First-principles data

Calculations on ScIn2Br5 [C2/c] with r2SCAN+rVV10 yield a formation energy of -1.33 eV per atom.
With PBEsol, we obtain for ordered Mg0.5Zn0.5S0.25Te0.5Se0.25 [Pm] a formation energy of -0.76 eV per atom.
With r²SCAN, we obtain for rock-salt vanadium monohydride [Fm-3m] a formation energy of -0.20 eV per atom.
Calculations on TiCo5 [Cm] with LDA (remark: doubtful: it includes the strain energy of another functional's geometry) yield a formation energy of -0.11 eV per atom.
Calculations on Hg2Zn3Te5 [Cmc21] with r2SCAN+rVV10 yield a formation energy of -0.38 eV per atom.
Calculations on KSb5S8 [Pc] with rev-vdW-DF2 yield a formation energy of -0.45 eV per atom.
With r²SCAN, we obtain for ordered Ga0.2Al0.8P0.8Sb0.2 [R3m] a formation energy of -0.54 eV per atom.
Calculations on Cu2HfTe3 [Imm2] with HSE06 yield a formation energy of -0.43 eV per atom.
Calculations on Al2Nb6O11 [P-3m1] with r²SCAN yield a formation energy of -2.73 eV per atom.
With r²SCAN, we obtain for franklinite (zinc ferrite) a formation energy of -1.64 eV per atom. Experiment gives it a formation enthalpy of -1171.6 kJ/mol (298 K).
With PET-OMat-S (machine-learned potential), we obtain for Cr3Te4 [R-3] a formation energy of -0.10 eV per atom.
With PBEsol, we obtain for Ca2Hf3O8 [C2/m] a formation energy of -3.48 eV per atom.